DFT results

compound; space group; functional; average Bader charge of Ag [e]; average Bader charge of In [e]; average Bader charge of Sn [e]
Ag8InSn2; C2/m; r2SCAN; -0.12; 0.41; 0.26